formula	symmetry	theory	magnetic ions' share of the states at the poorer edge of the gap by DMFT, taken as 0 if there is no gap or a wide band sets it [%]
Ni5Si	Cmmm, #65	r²SCAN+DMFT at 600 K with a fixed double counting	0.00